Simulation summary

zirconium nitride (Zr₆N₅) [C2/m], Au as a dilute alloying solute by r2SCAN => dissolution energy of gold 3.15 eV, E_sol(Au) at the solubility limit 4.53 eV, Au solute misfit volume ΔV 19.8 Å³